Q: What does TM give for Br₆IrK₂Li (space group P-3m1)?
A: The unit cell volume (10 atoms) is 281.9 Å³ and the volume per atom is 28.19 Å³.

Task: estimate the EAM (force field) result for CoCuTi₂ (space group Fm-3m).
Answer: unit cell volume 230.8 Å³ and number of atoms in the cell 16